First-principles data

SnPbSi2Ge4 (Fmm2)
functional: PET-OMAD-S (machine-learned potential)
volume of the unit cell (Z = 4): 811.6 Å³

Mg₅Ga₃ (#162)
functional: DFT-r2SCAN
volume of the unit cell: 340.3 Å³
number of formula units Z: 2

Ba₂MgNpS₅ (#36)
functional: r2SCAN+rVV10
volume of the unit cell (Z = 4): 949.0 Å³

Ti₅Te (#12)
functional: SOGGA
volume of the unit cell (Z = 2): 204.0 Å³

Fe₄SnSe₃S₂ (#1)
functional: r2SCAN+rVV10
volume of the unit cell (Z = 6): 1333 Å³
volume per atom: 22.21 Å³

platinum (Pt) (#225)
functional: DFT-PBE
volume of the unit cell (4 atoms): 62.49 Å³
volume per atom: 15.62 Å³

Au₂AlBSe₄ (#82)
functional: r2SCAN+D4
volume of the unit cell: 340.4 Å³
number of formula units Z: 2
volume per atom: 21.27 Å³

Ta₃W₁₃ (#38)
functional: DFT-PBEsol
volume of the unit cell (32 atoms): 512.4 Å³
volume per atom: 16.01 Å³

delta3-molybdenum mononitride
functional: r2SCANh
volume of the unit cell: 159.2 Å³
number of atoms in the cell: 16

CdGa2S4 (P-42m)
functional: PET-MAD-S 1.6 (machine-learned potential)
volume of the unit cell (Z = 1): 159.2 Å³

stannite copper cadmium germanium sulfide
functional: DFT (LDA)
volume of the unit cell: 303.0 Å³
number of atoms in the cell: 16

Sr4N2ICl (R-3m)
functional: r2SCAN+rVV10
volume of the unit cell (hexagonal axes): 590.4 Å³
number of formula units Z: 3